Computed values

1. Au1 Cr4 Ga1 S8 in F-43m: DFT-r2SCAN absolute local spin moment on Cr including SOC 2.73 μ_B
2. Ba1 Cl6 Pu1 Rb1 in P-31c: r2SCAN+rVV10 absolute local spin moment on Pu including SOC 4.55 μ_B, net spin magnetic moment including spin–orbit interaction 4.86 μB per formula unit
3. Ac2 Np1 O5 in C2/c: r2SCAN+U absolute local spin moment on Np including SOC 2.44 μ_B, net spin magnetic moment including spin–orbit interaction 2.86 μB per formula unit
4. Cl4 K1 Tl1 V1 in I4mm: r2SCAN+U+rVV10 absolute local spin moment on V including SOC 2.46 μ_B
5. Fe2PtCu in I4/mmm: DFT-r2SCAN absolute local spin moment on Fe including SOC 3.12 μ_B, absolute local spin moment on Pt including SOC 0.39 μ_B, net spin magnetic moment including spin–orbit interaction 6.51 μB per formula unit
6. P2 Ra1 Tc2 in I4/mmm: DFT-r2SCAN absolute local spin moment on Tc including SOC 0.31 μ_B, net spin magnetic moment including spin–orbit interaction 0.73 μB per formula unit
7. Ca3CrTa3N8 in R-3m: DFT-r2SCAN absolute local spin moment on Cr including SOC 2.37 μ_B
8. O7 Pu1 Rb12 in R-3: r2SCAN+rVV10 absolute local spin moment on Pu including SOC 0.09 μ_B, net spin magnetic moment including spin–orbit interaction 0.04 μB per formula unit